Simulation summary

DFT-PBEsol predicts that In4Cu2Au (P-1, #2) has a cell volume V (Z = 1) of 137.6 Å³ and a volume per atom of 19.66 Å³.